Computed values

Zn2Ga3Ge5 in I4/mmm / r2SCAN / volume of the conventional unit cell (Z = 2) 402.6 Å³ / volume per atom 20.13 Å³
Bi$_{2}$Ge$_{2}$S$_{5}$ in P$\bar{3}$m1, No. 164 / rev-vdW-DF2 / cell volume V (9 atoms) 210.7 Å³
Li$_{3}$IrO$_{4}$ in C2/m, No. 12 / r2SCAN / unit cell volume 144.2 Å³ / number of atoms in the cell 16
Cu2CdSnSe2Te2 in Fmm2 / HSE12s / volume of the conventional unit cell (32 atoms) 886.9 Å³
ScCuSSe in C2/m, No. 12 / PBEsol / volume of the unit cell 301.3 Å³ / number of formula units Z 4
Ga$_{2}$Se$_{5}$ in I4/m, No. 87 / LDA / cell volume (14 atoms) 326.8 Å³
W7Cr in C2/m / GFN1-xTB (tight binding) / cell volume 263.8 Å³ / number of formula units Z 2
KHS in P2$_{1}$/m, No. 11 / AM05 / unit-cell volume (Z = 2) 142.4 Å³ / volume per atom 23.73 Å³
tetragonal CaTiO3 in I4/mcm / PBEsol / unit cell volume (Z = 4) 221.8 Å³
Hf$_{4}$In$_{5}$Al$_{2}$ in P2/m, No. 10 / r2SCAN / conventional cell volume (11 atoms) 227.9 Å³
KCu$_{3}$O$_{4}$ in P4/mmm, No. 123 / r2SCAN+U / unit cell volume (8 atoms) 115.4 Å³
Sc$_{3}$Pd$_{4}$Ge in Im$\bar{3}$m, No. 229 / r2SCAN / unit cell volume 273.3 Å³ / number of formula units Z 2 / volume per atom 17.08 Å³
Zr6PtPd in Pm-3 / MACE-MPA-0 (machine-learned potential) / unit cell volume 163.6 Å³ / number of atoms in the cell 8
Sc3RhAg in Cmcm / r2SCAN / cell volume V 388.2 Å³ / number of formula units Z 4
SnGe$_{3}$S$_{4}$ in C2/m, No. 12 / r2SCAN / cell volume V 337.9 Å³ / number of atoms in the cell 16
PmLuO$_{3}$ in Cm, No. 8 / r2SCAN / volume of the conventional unit cell (30 atoms) 425.4 Å³